Simulation summary

[r²SCAN] tetragonal ErAgTe₂ (P-42₁m, No. 113): electron-phonon coupling λ with 0.05 holes per atom in r2SCAN = 0.249, logarithmic mean energy of the phonons that couple with 0.05 holes per atom in r2SCAN = 6.9 meV, superconducting temperature by anisotropic theory with 0.05 holes per atom in r2SCAN = 0.0 K, superconducting temperature with 0.05 holes per atom in r2SCAN = 0.0 K